Calculated properties

r2SCAN + SOC gives NaGe$_{3}$P$_{3}$ [Pmc2$_{1}$] an electrical conductivity per relaxation time σ/τ of the undoped material at 900 K of 0.0014 ×10¹⁸ per Ω m s.

r2SCAN + SOC gives Cu$_{4}$TiS$_{4}$ [I$\bar{4}$2m] an electrical conductivity per relaxation time σ/τ of the undoped material at 900 K of 0.00099 ×10¹⁸ per Ω m s.

HSE06 + SOC gives Hf2TiNi4Sb4 [I-42m] an intrinsic σ/τ along the a axis at 600 K of 0.011 ×10¹⁸ per Ω m s, an intrinsic σ/τ along the a axis at 900 K of 0.20 ×10¹⁸ per Ω m s, an intrinsic c-axis conductivity normalised by the relaxation time τ at 600 K of 0.0069 ×10¹⁸ per Ω m s and an intrinsic c-axis conductivity normalised by the relaxation time τ at 900 K of 0.14 ×10¹⁸ per Ω m s.

r2SCAN + SOC gives Th$_{2}$N$_{2}$S [P$\bar{3}$m1] an intrinsic σ/τ along the a axis at 900 K of 0.00035 ×10¹⁸ per Ω m s and an intrinsic c-axis conductivity normalised by the relaxation time τ at 900 K of 0.00012 ×10¹⁸ per Ω m s.

r2SCAN + SOC gives rock-salt YSb [Fm-3m] (remark: The undoped crystal's own electrons and holes change the coefficient by 10 μV/K or more up to 10²¹ per cm³ at 300 K, up to 10²¹ at 600 K and up to 10²¹ at 900 K, and the second set's often at heavier doping and lower temperature too. Those values, of which some even have their sign reversed, hang on the overlap, and on giving electrons and holes the same relaxation time. r2SCAN can close a real gap. HSE06 gives these bands no gap) an electrical conductivity per relaxation time σ/τ of the undoped material at 300 K of 98 ×10¹⁸ per Ω m s, an electrical conductivity per relaxation time σ/τ of the undoped material at 600 K of 99 ×10¹⁸ per Ω m s and an electrical conductivity per relaxation time σ/τ of the undoped material at 900 K of 100 ×10¹⁸ per Ω m s.

HSE06 + SOC predicts that SrAg2Te2 [P-3m1] has an electrical conductivity per relaxation time σ/τ of the undoped material at 900 K of 0.00025 ×10¹⁸ per Ω m s.

HSE06 + SOC gives ZrNiGe [Pnma] an intrinsic c-axis conductivity normalised by the relaxation time τ at 300 K of 32 ×10¹⁸ per Ω m s, an intrinsic c-axis conductivity normalised by the relaxation time τ at 600 K of 31 ×10¹⁸ per Ω m s and an intrinsic c-axis conductivity normalised by the relaxation time τ at 900 K of 36 ×10¹⁸ per Ω m s.

r2SCAN + SOC gives Cu$_{2}$ZnSnTe$_{3}$Se [Cm] (remark: The undoped crystal's own electrons and holes change the coefficient by 10 μV/K or more up to 10²⁰ per cm³ at 300 K, up to 10²⁰ at 600 K and up to 10²⁰ at 900 K, and the second set's often at heavier doping and lower temperature too. Those values, of which some even have their sign reversed, hang on the overlap, and on giving electrons and holes the same relaxation time. r2SCAN can close a real gap. HSE06 gives these bands a gap of 0.27 eV) an electrical conductivity per relaxation time σ/τ of the undoped material at 300 K of 4.6 ×10¹⁸ per Ω m s, an electrical conductivity per relaxation time σ/τ of the undoped material at 600 K of 6.5 ×10¹⁸ per Ω m s and an electrical conductivity per relaxation time σ/τ of the undoped material at 900 K of 9.4 ×10¹⁸ per Ω m s.

HSE predicts that β′-arsenic telluride [P2$_{1}$/m] has an electrical conductivity per relaxation time σ/τ of the undoped material at 300 K of 2.3e-05 ×10¹⁸ per Ω m s, an electrical conductivity per relaxation time σ/τ of the undoped material at 600 K of 0.030 ×10¹⁸ per Ω m s and an electrical conductivity per relaxation time σ/τ of the undoped material at 900 K of 0.43 ×10¹⁸ per Ω m s.

r2SCAN + SOC gives CaYCuSe$_{2}$S [Cmcm] an intrinsic σ/τ along the a axis at 600 K of 2.2e-05 ×10¹⁸ per Ω m s, an intrinsic σ/τ along the a axis at 900 K of 0.0032 ×10¹⁸ per Ω m s, an undoped electrical conductivity over relaxation time along the b axis at 600 K of 1.1e-05 ×10¹⁸ per Ω m s, an undoped electrical conductivity over relaxation time along the b axis at 900 K of 0.0015 ×10¹⁸ per Ω m s, an intrinsic c-axis conductivity normalised by the relaxation time τ at 600 K of 1e-05 ×10¹⁸ per Ω m s and an intrinsic c-axis conductivity normalised by the relaxation time τ at 900 K of 0.0012 ×10¹⁸ per Ω m s.

r2SCAN + SOC predicts that Bi2Se2S [R-3m] (remark: The undoped crystal's own electrons and holes change the coefficient by 10 μV/K or more up to 10¹⁸ per cm³ at 300 K, up to 10¹⁹ at 600 K and up to 10²⁰ at 900 K, and the second set's often at heavier doping and lower temperature too. Those values, of which some even have their sign reversed, hang on the gap, and on giving electrons and holes the same relaxation time. r2SCAN usually makes a gap too narrow. HSE06 gives these bands a gap of 0.13 eV) has an intrinsic σ/τ along the a axis at 600 K of 0.97 ×10¹⁸ per Ω m s, an intrinsic σ/τ along the a axis at 900 K of 2.7 ×10¹⁸ per Ω m s, an intrinsic c-axis conductivity normalised by the relaxation time τ at 600 K of 0.34 ×10¹⁸ per Ω m s and an intrinsic c-axis conductivity normalised by the relaxation time τ at 900 K of 0.80 ×10¹⁸ per Ω m s.

HSE06 + SOC gives defect chalcopyrite mercury gallium telluride [I$\bar{4}$] an intrinsic σ/τ along the a axis at 600 K of 1.9e-05 ×10¹⁸ per Ω m s, an intrinsic σ/τ along the a axis at 900 K of 0.0024 ×10¹⁸ per Ω m s, an intrinsic c-axis conductivity normalised by the relaxation time τ at 600 K of 1.4e-05 ×10¹⁸ per Ω m s and an intrinsic c-axis conductivity normalised by the relaxation time τ at 900 K of 0.0019 ×10¹⁸ per Ω m s.

HSE06 + SOC predicts that TiS$_{2}$ (titanium disulfide) [P6$_{3}$mc] has an intrinsic σ/τ along the a axis at 600 K of 0.039 ×10¹⁸ per Ω m s, an intrinsic σ/τ along the a axis at 900 K of 0.61 ×10¹⁸ per Ω m s and an intrinsic c-axis conductivity normalised by the relaxation time τ at 600 K of 0.0015 ×10¹⁸ per Ω m s.

r2SCAN + SOC gives Ba$_{4}$Sn$_{2}$O [P2$_{1}$/m] (remark: The undoped crystal's own electrons and holes change the coefficient by 10 μV/K or more up to 10²⁰ per cm³ at 300 K, up to 10²⁰ at 600 K and up to 10²⁰ at 900 K, and the second set's often at heavier doping and lower temperature too. Those values, of which some even have their sign reversed, hang on the overlap, and on giving electrons and holes the same relaxation time. r2SCAN can close a real gap. HSE06 gives these bands no gap) an electrical conductivity per relaxation time σ/τ of the undoped material at 300 K of 5.2 ×10¹⁸ per Ω m s, an electrical conductivity per relaxation time σ/τ of the undoped material at 600 K of 9.1 ×10¹⁸ per Ω m s and an electrical conductivity per relaxation time σ/τ of the undoped material at 900 K of 12 ×10¹⁸ per Ω m s.

r2SCAN + SOC gives K2CuVS4 [Fddd] (remark: The undoped crystal's own electrons and holes change the coefficient by 10 μV/K or more up to 10¹⁸ per cm³ at 900 K, and the second set's often at heavier doping and lower temperature too. Those values hang on the gap, and on giving electrons and holes the same relaxation time. r2SCAN usually makes a gap too narrow. HSE06 gives these bands a gap of 2.29 eV) an electrical conductivity per relaxation time σ/τ of the undoped material at 900 K of 0.0020 ×10¹⁸ per Ω m s.

HSE06 + SOC predicts that K$_{2}$GeAs$_{2}$ [Ibam] has an electrical conductivity per relaxation time σ/τ of the undoped material at 900 K of 0.00060 ×10¹⁸ per Ω m s.

HSE06 + SOC predicts that Cs$_{2}$Ni$_{3}$Se$_{4}$ [Fmmm] has an electrical conductivity per relaxation time σ/τ of the undoped material at 900 K of 0.00010 ×10¹⁸ per Ω m s.

r2SCAN + SOC predicts that Ag$_{2}$CdGeTe$_{2}$Se$_{2}$ [Fmm2] (remark: The undoped crystal's own electrons and holes change the coefficient by 10 μV/K or more up to 10¹⁹ per cm³ at 300 K, up to 10²⁰ at 600 K and up to 10²⁰ at 900 K, and the second set's often at heavier doping and lower temperature too. Those values, of which some even have their sign reversed, hang on the gap, and on giving electrons and holes the same relaxation time. r2SCAN usually makes a gap too narrow. HSE06 gives these bands a gap of 0.41 eV) has an intrinsic c-axis conductivity normalised by the relaxation time τ at 300 K of 0.30 ×10¹⁸ per Ω m s, an intrinsic c-axis conductivity normalised by the relaxation time τ at 600 K of 1.1 ×10¹⁸ per Ω m s and an intrinsic c-axis conductivity normalised by the relaxation time τ at 900 K of 2.4 ×10¹⁸ per Ω m s.

HSE06 + SOC predicts that ordered CdTe$_{0.5}$Se$_{0.5}$ [P$\bar{4}$m2] has an intrinsic σ/τ along the a axis at 600 K of 5.7e-05 ×10¹⁸ per Ω m s, an intrinsic σ/τ along the a axis at 900 K of 0.0041 ×10¹⁸ per Ω m s, an intrinsic c-axis conductivity normalised by the relaxation time τ at 600 K of 5.6e-05 ×10¹⁸ per Ω m s and an intrinsic c-axis conductivity normalised by the relaxation time τ at 900 K of 0.0041 ×10¹⁸ per Ω m s.

r2SCAN + SOC gives ordered WSe$_{0.5}$S$_{1.5}$ [P$\bar{6}$m2] (remark: The undoped crystal's own electrons and holes change the coefficient by 10 μV/K or more up to 10¹⁸ per cm³ at 900 K, and the second set's often at heavier doping and lower temperature too. Those values hang on the gap, and on giving electrons and holes the same relaxation time. r2SCAN usually makes a gap too narrow. HSE06 gives these bands a gap of 1.14 eV) an electrical conductivity per relaxation time σ/τ of the undoped material at 600 K of 0.0015 ×10¹⁸ per Ω m s and an electrical conductivity per relaxation time σ/τ of the undoped material at 900 K of 0.045 ×10¹⁸ per Ω m s.

r2SCAN + SOC predicts that Cu$_{2}$C$_{3}$S$_{3}$ [P$\bar{1}$] (remark: The undoped crystal's own electrons and holes change the coefficient by 10 μV/K or more up to 10²¹ per cm³ at 300 K, up to 10²¹ at 600 K and up to 10²¹ at 900 K, and the second set's often at heavier doping and lower temperature too. Those values, of which some even have their sign reversed, hang on the overlap, and on giving electrons and holes the same relaxation time. r2SCAN can close a real gap. HSE06 gives these bands no gap) has an electrical conductivity per relaxation time σ/τ of the undoped material at 300 K of 60 ×10¹⁸ per Ω m s, an electrical conductivity per relaxation time σ/τ of the undoped material at 600 K of 61 ×10¹⁸ per Ω m s and an electrical conductivity per relaxation time σ/τ of the undoped material at 900 K of 65 ×10¹⁸ per Ω m s.

HSE06 + SOC gives Sb2TeSe2 [R3m] an electrical conductivity per relaxation time σ/τ of the undoped material at 300 K of 0.0023 ×10¹⁸ per Ω m s, an electrical conductivity per relaxation time σ/τ of the undoped material at 600 K of 0.13 ×10¹⁸ per Ω m s and an electrical conductivity per relaxation time σ/τ of the undoped material at 900 K of 0.78 ×10¹⁸ per Ω m s.

HSE06 + SOC predicts that Sc$_{2}$OSe$_{2}$ [C2/m] has an intrinsic conductivity per unit relaxation time (σ/τ) along the best-conducting principal axis at T = 900 K of 5.8e-05 ×10¹⁸ per Ω m s, an intrinsic conductivity per relaxation time σ/τ at 900 K along the second most conductive axis of 4.1e-05 ×10¹⁸ per Ω m s and an intrinsic conductivity per relaxation time σ/τ at 900 K along the least conductive axis of 2.5e-05 ×10¹⁸ per Ω m s.

r2SCAN + SOC gives CuNb$_{3}$O$_{8}$ [P2$_{1}$/c] (remark: The undoped crystal's own electrons and holes change the coefficient by 10 μV/K or more up to 10¹⁹ per cm³ at 600 K and up to 10²⁰ at 900 K, and the second set's often at heavier doping and lower temperature too. Those values, of which some even have their sign reversed, hang on the gap, and on giving electrons and holes the same relaxation time. r2SCAN usually makes a gap too narrow. HSE06 gives these bands a gap of 1.76 eV; The holes are so heavy that they may hop rather than move in bands, which the calculation assumes) an intrinsic conductivity per unit relaxation time (σ/τ) along the best-conducting principal axis at T = 600 K of 0.0043 ×10¹⁸ per Ω m s, an intrinsic conductivity per unit relaxation time (σ/τ) along the best-conducting principal axis at T = 900 K of 0.077 ×10¹⁸ per Ω m s, an intrinsic conductivity per relaxation time σ/τ at 600 K along the second most conductive axis of 0.0019 ×10¹⁸ per Ω m s and an intrinsic conductivity per relaxation time σ/τ at 900 K along the second most conductive axis of 0.036 ×10¹⁸ per Ω m s.